Calculated properties

At the HSE12s level, AuIn4Sb5 in Imm2 shows a D(E) averaged from about 0.2 eV below to about 0.2 eV above E_F of 0.371 states/eV per atom.
At the r²SCAN+rVV10 level, La8SbAs3Te4 in R-3m shows a minimum lanthanum–arsenic bond distance d_min of 3.06 Å, a minimum lanthanum–antimony bond distance d_min of 3.16 Å and a minimum lanthanum–tellurium bond distance d_min of 3.22 Å.
According to BEEF-vdW, AlV7N2 in Fm-3m has a B_0 of 215 GPa.
At the r²SCAN+rVV10 with HSE06 band edges level, the Rh2O3(100) [Pbcn]/B6O(01-12) [R-3m] interface shows a valence band offset (Rh2O3 relative to B6O) of -1.32 eV and a conduction band offset (Rh2O3 relative to B6O) of -1.56 eV.
At the r²SCAN+rVV10 level, amorphous Sn63Ga27W10 oxide (remark: a learned potential made the glass) shows a mass density (ρ) of 6.30 g cm⁻³.
At the DFT-r2SCAN level, SnPd6TeS in I4mm shows an average net Bader charge per Pd atom of -0.11 e, an average net Bader charge per Sn atom of 0.89 e, an average net Bader charge per Te atom of 0.22 e and an average net Bader charge per S atom of -0.43 e.
At the DFT-r2SCAN level, Ru5Mg2SiP2 in P4/mbm shows a Ru 4d partial density of states at the Fermi level per eV per Ru atom of 0.70, a Si 3p partial density of states at the Fermi level per eV per Si atom of 0.10 and a P 3p partial density of states at the Fermi level per eV per P atom of 0.090.
At the r²SCAN + SOC level, hole-type charge carriers in strontium peroxide (SrO2) in C2/c shows a largest ratio of power factor to scattering time at 300 K of 31 ×10¹⁰ W/(m K² s), a largest ratio of power factor to scattering time at 600 K of 41 ×10¹⁰ W/(m K² s) and a largest ratio of power factor to scattering time at 900 K of 40 ×10¹⁰ W/(m K² s).
At the HSE06 + SOC level, holes in rock-salt NaF in Fm-3m (remark: The holes are so heavy that they may hop rather than move in bands, which the calculation assumes) shows an absolute Seebeck coefficient S(T = 900 K) at doping level N = 1e+18 cm⁻³ of 966 uV/K, an absolute Seebeck coefficient S(T = 900 K) at doping level N = 1e+19 cm⁻³ of 768 uV/K, an absolute Seebeck coefficient S(T = 900 K) at doping level N = 1e+20 cm⁻³ of 570 uV/K and an absolute Seebeck coefficient S(T = 900 K) at doping level N = 1e+21 cm⁻³ of 374 uV/K.
According to DFT-r2SCAN, Li2B2S5 in Cmcm has a mean Bader basin volume V_Bader of Li of 4.2 Å³, a mean Bader basin volume V_Bader of B of 4.0 Å³ and a mean Bader basin volume V_Bader of S of 32.3 Å³.
At the DFT-HSE06 level, C on O's site in Mg2B2O5 in P-1 (site 2i at 0.06 0.86 0.3) (remark: further charges may be stable) shows an ε(4+/2+) − E_v of 1.25 eV, an E_c − ε(4+/2+) of 5.92 eV, an ε(2+/+) − E_v of 1.98 eV, an E_c − ε(2+/+) of 5.20 eV, an ε(+/0) − E_v of 2.29 eV and an E_c − ε(+/0) of 4.88 eV.
According to r²SCAN+rVV10, CaAg2C2O6 in P-3 has an E above hull of 72 meV per atom, a cohesive energy per atom of 5.27 eV atom⁻¹ and a calculated density of 4.38 g cm⁻³.
At the DFT-r2SCAN level, HfNb7Mo4 in P-3m1 shows a phonon-limited resistivity at 300 K along the most conductive direction (r2SCAN) of 22.49 micro-ohm cm, a resistivity ratio of the least conductive to the most conductive direction at the r2SCAN level of 1.13, a phonon-limited resistivity at 77 K from the Ziman formula (r2SCAN) of 3.52 micro-ohm cm, a r2SCAN phonon-limited TCR at 300 K of 0.363 % per K, a τ_Drude (300 K, r2SCAN) of 5.6 fs and a Drude plasma frequency calculated with r2SCAN of 6.13 eV.
According to r²SCAN+rVV10, K10Ge(PO4)4 in P1 has a computed E_g of 4.62 eV.
According to r²SCAN+rVV10, galenobismutite (Bi2PbS4) has a 6s-projected electron count per Pb site in the occupied bands of 1.9, a Pb 6s-band center vs. VBM (occupied states) of -6.87 eV, a 6p-projected electron count per Pb site in the occupied bands of 1.5, a 6s-projected electron count per Bi site in the occupied bands of 2.0, a Bi 6s-band center vs. VBM (occupied states) of -9.98 eV and a 6p-projected electron count per Bi site in the occupied bands of 2.2.
In experiments on ScAl3 (Pm-3m), the density is 3.032 g/cm³ (X-ray density). At the DFT-r2SCAN level, L12 scandium trialuminide shows a calculated density of 3.06 g cm⁻³, an energy relative to the most stable decomposition products of -83 meV per atom, a cohesive energy per atom of 4.18 eV atom⁻¹ and a density of states at the Fermi level of 0.30 per eV per atom.